## BeIn2Te4 (I-4)
the RPA on the volume (on r²SCAN's orbitals) results
volume by the RPA: 31.32 Å³ per atom

## ZnCuBaF7 (P2_1/c, #14)
r2SCAN meta-GGA results
electron mass (along a): 8.4 m_e

## Au2ZnF8 (P4/mcc, #124)
r2SCAN meta-GGA results
energy above hull: 24 meV/atom
cohesive energy: 2.95 eV/atom
density: 6.51 g/cm³
formation energy with spin-orbit coupling: -1.580 eV/atom

## GaCdAgTe3 (Cm, #8)
G0W0 with spin-orbit coupling results
calculated band gap: 0.68 eV

## BaGe2 (Pnma, #62), nitrogen dopant on a germanium site, site 4c at 0.2 0.25 0.46, in the growth that favours it most
r²SCAN with HSE06 band edges results
formation energy with Fermi level in mid gap: 1.70 eV

## ThGdAs2 (R-3m, #166)
r²SCAN+rVV10 results
plasma frequency: 4.16 eV
rms Fermi velocity: 6.72 ×10⁵ m/s
resistivity times mean free path: 19.6 ×10⁻¹⁶ Ω m²
lowest plasma frequency: 4.06 eV
highest plasma frequency: 4.35 eV
resistivity times mean free path along best axis: 18.3 ×10⁻¹⁶ Ω m²

## MgHg3Te4 (I-42m), electrons
r²SCAN+SOC results
remark: The undoped crystal's own electrons and holes change the coefficient by 10 μV/K or more up to 10¹⁸ per cm³ at 600 K and up to 10¹⁸ at 900 K, and the second set's often at heavier doping and lower temperature too. Those values hang on the gap, and on giving electrons and holes the same relaxation time. r2SCAN usually makes a gap too narrow. HSE06 gives these bands a gap of 0.54 eV
highest power factor over relaxation time (300 K): 0.62 ×10¹⁰ W/(m K² s)
highest power factor over relaxation time (600 K): 1.9 ×10¹⁰ W/(m K² s)
highest power factor over relaxation time (900 K): 4.6 ×10¹⁰ W/(m K² s)

## SnHf4C2As (P-6m2, #187)
r²SCAN-L results
density of states within about 0.2 eV of the Fermi level: 0.263 states/eV per atom

## TiNiF6 (R-3, #148)
r²SCAN+U results
mean electron mass: 32.00 m_e

## NpKH2F8 (P-1, #2)
r²SCAN+rVV10 results
energy above hull: 29 meV/atom
cohesive energy: 4.37 eV/atom
density: 4.28 g/cm³
formation energy with spin-orbit coupling: -2.914 eV/atom

## Au (100)/ZnF2 (110) junction
r²SCAN+rVV10 results
remark: this method failed a lab check: work of separation
work of separation: 0.514 J/m²

## Zn2PdMn (Fm-3m, #225)
r2SCAN meta-GGA results
permittivity at 633 nm (ε1): -9.3
permittivity at 633 nm (ε2): 9.4